DFT (r2SCAN) run on ScAgS2 (space group P-42_1m), using the ScAgSe2 cell parameters finished: mean nearest-neighbor separation = 2.619 angstrom, ⟨d⟩ from the S site to its 5 NNs = 2.698 angstrom